Simulation summary

orthorhombic CoPd [Cmcm, #63] by RPBE (remark: on (010)) -> RPBE electric double-layer capacitance 17.8 μF/cm², PZC (RPBE) -0.11 V